{"compound": "sodium ferrate", "space_group": "Fd-3m, No. 227", "method": "r2SCAN+U", "mean atomic volume [A^3/atom]": 12.2}
{"compound": "C8H12N6O6", "space_group": "P2_1/c, No. 14", "method": "r2SCAN+rVV10", "mean atomic volume [A^3/atom]": 8.8}
{"compound": "Sc2WN4", "space_group": "Imma", "method": "r2SCAN+rVV10", "mean atomic volume [A^3/atom]": 12.3}
{"compound": "AgAl11O17", "space_group": "Ama2, No. 40", "method": "DFT-r2SCAN", "mean atomic volume [A^3/atom]": 10.6}
{"compound": "CaMg9Au2", "space_group": "I4_1/amd, No. 141", "method": "DFT-r2SCAN", "mean atomic volume [A^3/atom]": 22.3}
{"compound": "SrTaH7", "space_group": "P2_1/m, No. 11", "system": "under 12 GPa pressure", "method": "PET-OMat-S (machine-learned potential)", "mean atomic volume [A^3/atom]": 8.2}
{"compound": "Ga5P3Sb2", "space_group": "R3m", "system": "-0.8% uniaxial strain along [11-20]", "method": "SevenNet-0 (machine-learned potential)", "mean atomic volume [A^3/atom]": 23.8}
{"compound": "Y4Rh2Ga", "space_group": "R-3m", "method": "DFT-r2SCAN", "mean atomic volume [A^3/atom]": 23.3}
{"compound": "ScHfIrCo", "space_group": "F-43m", "system": "+1% biaxial strain in the (110) plane", "method": "DFT (LDA)", "mean atomic volume [A^3/atom]": 15.6}
{"compound": "NbWS3Se", "space_group": "P3m1", "method": "HSE06+D3(BJ)", "mean atomic volume [A^3/atom]": 17.9}
{"compound": "ordered SnS0.5Te0.5", "space_group": "Pmc2_1, No. 26", "method": "DFT-PBEsol", "mean atomic volume [A^3/atom]": 27.9}
{"compound": "Ga8C", "space_group": "P-1, No. 2", "method": "DFT-r2SCAN", "mean atomic volume [A^3/atom]": 18.8}
{"compound": "ZnGa3As4", "space_group": "I-42m, No. 121", "method": "DFT-r2SCAN", "mean atomic volume [A^3/atom]": 22.6}
{"compound": "LiAgHgI4", "space_group": "I-4", "method": "r2SCAN+rVV10", "mean atomic volume [A^3/atom]": 35.9}
{"compound": "Mg7Ga", "space_group": "P-6m2, No. 187", "method": "SCAN", "mean atomic volume [A^3/atom]": 21.3}
{"compound": "LiAgCu2Br4", "space_group": "I-42m, No. 121", "method": "r2SCAN+rVV10", "mean atomic volume [A^3/atom]": 24.3}
{"compound": "ordered Ta1.5Nb0.5WAg", "space_group": "Pmm2, No. 25", "system": "under 12 GPa pressure", "method": "DFT-HSE06", "mean atomic volume [A^3/atom]": 16.4}
{"compound": "K2LaTa5O15", "space_group": "P4/mbm", "method": "DFT-r2SCAN", "mean atomic volume [A^3/atom]": 13.6}
{"compound": "C17H18O2", "space_group": "P21", "method": "r2SCAN+rVV10", "mean atomic volume [A^3/atom]": 8.9}
{"compound": "inverse Heusler Fe2CoGe", "method": "DFT-r2SCAN", "mean atomic volume [A^3/atom]": 11.6}
{"compound": "HfZrB", "space_group": "P2/m, No. 10", "system": "1:1 superlattice", "method": "DFT-PBEsol", "mean atomic volume [A^3/atom]": 16.1}
{"compound": "ordered Zn0.2Cd0.8Se0.2S0.2Te0.6", "space_group": "Cm, No. 8", "method": "PET-OMat-S (machine-learned potential)", "mean atomic volume [A^3/atom]": 31.3}
{"compound": "Ba8IrPdPt2", "space_group": "Cmmm, No. 65", "method": "DFT-r2SCAN", "mean atomic volume [A^3/atom]": 43.1}
{"compound": "Y3CoNi", "space_group": "C2/m, No. 12", "method": "DFT-r2SCAN", "mean atomic volume [A^3/atom]": 22.9}